Computed values

Q: What does DFT-r2SCAN give for Fe1 Li1 P1 (P4/nmm, No. 129)?
A: The elastic shear modulus is 44.2 GPa, the Young modulus is 103 GPa, the Poisson ratio (ν) is 0.17, the density ρ is 3.71 g/cm³, the hydrostatic bulk modulus is 51.8 GPa and the A^U is 0.42.

Q: What does DFT-r2SCAN give for As4 Au3 Mg1 Sr2 (P-4m2, No. 115)?
A: The Vzz at the Sr nucleus is 1.79 ×10²¹ V/m², the η of the EFG at Sr is 0.07, the Sr quadrupolar coupling constant CQ (absolute value) is 13.2 MHz, the highest-frequency Sr NQR line is 2.19 MHz, the Vzz at the Mg nucleus is -0.35 ×10²¹ V/m² and the η of the EFG at Mg is 0.00.

Q: What does DFT-r2SCAN give for Ca1 P2 Si1 (C2/c, No. 15)?
A: The hole effective mass at 2° from the normal to the bc plane is 1.8 m_0, the mh* (∥ b) is 1.9 m_0 and the hole effective mass mh* at 2° from [001] is 4.4 m_0.

Q: What does DFT-r2SCAN give for Y6BiAs3S2 (C2/m)?
A: The normalized first moment of the occupied As 4s projected density of states about EF is -11.32 eV, the 4p-projected electron count per As site in the occupied bands is 4.0, the normalized first moment of the occupied As 4p projected density of states about EF is -3.25 eV, the 3p-projected electron count per S site in the occupied bands is 4.8 and the normalized first moment of the occupied S 3p projected density of states about EF is -5.02 eV.

Q: What does DFT-r2SCAN give for Nb2IrSi2 (P4/mbm)?
A: The formation energy is -0.72 eV/atom.

Q: What does DFT-HSE06 give for a (100)-oriented surface of F1 In1 O3 Se1 (P-1, No. 2) (8.2 Å film)?
A: The E_vac − E_VBM is 8.59 eV.

Q: What does rVV10 give for a sheet of Sn4GeSe10 (C2/m) (1 layer)?
A: The cleavage energy Ecl is 0.39 J m-2.

Q: What does DFT-r2SCAN give for zinc-blende ZnO?
A: The average on-site IFC (Zn) is 176 N/m and the average on-site IFC (O) is 206 N/m.

Q: What does DFT-r2SCAN give for SrNd3Te4 (P63mc)?
A: The formation energy is -1.75 eV/atom.

Task: estimate the DFT-HSE06 result for copper(II) tetrachloroaluminate (P21/c, No. 14).
Answer: max. abs. magnetic moment per Cu atom (within atomic spheres) 0.66 μ_B

Task: estimate the DFT-r2SCAN result for CrRh5Zn4 (P4/mmm).
Answer: density of electronic states at εF 0.53 per eV per atom

Q: What does DFT (LDA) give for Ni3 W1 (P63/mmc, No. 194)?
A: The mean density of states in a window of roughly ±0.2 eV centred on EF is 0.971 states/eV per atom.

Task: estimate the optB86b-vdW result for Cl1 Mo1 Na3 O4 (P4/nmm, No. 129).
Answer: formation energy -2.16 eV/atom

Task: estimate the DFT-r2SCAN result for Ba1 Co2 Fe2 P4 Sr1 (C222, No. 21) (1 + 1 superlattice).
Answer: calculated electronic band gap 0.00 eV

Task: estimate the r²SCAN+U result for Fe12 O30 P1 V5 (C2, No. 5).
Answer: formation energy -1.96 eV/atom

Task: estimate the DFT-r2SCAN result for Ca2 N4 Na1 Tc1 (Pmn21, No. 31).
Answer: mean atomic volume 16.1 Å³ per atom